First-principles data

Within PET-OMat-S (machine-learned potential), LiGeP [R3m, no. 160] is found to have a cell volume V (hexagonal axes) of 168.8 Å³ and a number of atoms in the cell of 9.
the Sr-Ni-Al compound SrNi2Al9 [P6/mmm, no. 191] was studied in MACE-MPA-0 (machine-learned potential), where its cell volume V equals 213.8 Å³ and its number of atoms in the cell equals 12.
Within r2SCAN, nickel tin antimonide (NiSnSb) [Pmn21, no. 31] is found to have a cell volume V of 124.9 Å³ and a number of atoms in the cell of 6.
Cs3Ge2I7 [I4/mmm, no. 139] was studied in r2SCAN+rVV10, where its cell volume V (24 atoms) equals 1052 Å³.
Within PBE, InAl2As2Sb [Cm, no. 8] is found to have a cell volume V (Z = 2) of 329.5 Å³.
chromium manganese silicide (CrMnSi4) [P6222, no. 180] was studied in r2SCAN, where its cell volume V (Z = 6) equals 417.6 Å³.
Tl4Ga4SSe7 [Pm] was studied in PET-OMat-S+D3(BJ) (machine-learned potential), where its cell volume V equals 432.2 Å³ and its number of formula units Z equals 1.
Fe21Ga7O40 [P1] was studied in r2SCAN, where its cell volume V (68 atoms) equals 724.2 Å³ and its volume per atom equals 10.65 Å³.
yttrium aluminum fluoride (YAlF6) [Fm-3m, no. 225] was studied in PBEsol, where its cell volume V (32 atoms) equals 501.8 Å³.
ZrNbN2 [P4/mmm] was studied in PET-OMat-S (machine-learned potential), where its cell volume V equals 46.28 Å³ and its number of atoms in the cell equals 4.
Within r2SCAN, the Sc-Au-In compound Sc3Au4In [P4/mmm, no. 123] is found to have a cell volume V of 154.6 Å³ and a number of atoms in the cell of 8.
Within PBEsol, the La-Mg compound LaMg [Cmcm, no. 63] is found to have a cell volume V (8 atoms) of 237.2 Å³ and a volume per atom of 29.64 Å³.
Within r2SCAN, the Mn-Fe-Ga compound Mn2Fe3Ga3 [Pmmm, no. 47] is found to have a cell volume V (8 atoms) of 103.6 Å³ and a volume per atom of 12.95 Å³.
HoSI [Pmmn] was studied in rev-vdW-DF2, where its cell volume V (6 atoms) equals 199.4 Å³ and its volume per atom equals 33.23 Å³.
the Nb-W compound NbW3 [Pm-3m, no. 221] was studied in PBEsol, where its cell volume V equals 65.96 Å³, its number of atoms in the cell equals 4 and its volume per atom equals 16.49 Å³.
MgSc2Se2S2 [C2] was studied in PBEsol, where its cell volume V (14 atoms) equals 375.1 Å³ and its volume per atom equals 26.79 Å³.
sodium lithium niobium oxide (NaLiNb2O6) [R3, no. 146] was studied in PBE, where its cell volume V (hexagonal axes) equals 352.8 Å³, its number of formula units Z equals 3 and its volume per atom equals 11.76 Å³.
Within GFN1-xTB (tight binding), Ga7NP3As3 [R3m, no. 160] is found to have a cell volume V (hexagonal axes, Z = 3) of 911.4 Å³.
Co2O2(SO4)·3H2O [P1] was studied in r2SCAN+rVV10, where its cell volume V (36 atoms) equals 340.6 Å³.
Within r2SCAN, TlZnVO4 [P63] is found to have a cell volume V (Z = 2) of 238.3 Å³.
Rh2HgBi3 [Fmm2] was studied in PBE, where its cell volume V equals 541.7 Å³, its number of atoms in the cell equals 24 and its volume per atom equals 22.57 Å³.
Within r2SCAN, the Ba-Ca-Mg compound Ba5Ca4Mg2 [Pbam, no. 55] is found to have a cell volume V of 1102 Å³, a number of formula units Z of 2 and a volume per atom of 50.10 Å³.
Within BLYP, B2 AuZn [Pm-3m, no. 221] is found to have a cell volume V of 33.11 Å³, a number of atoms in the cell of 2 and a volume per atom of 16.56 Å³.
Within r2SCAN, La2Y2GePTe2 [P2/m, no. 10] is found to have a cell volume V (Z = 1) of 235.9 Å³.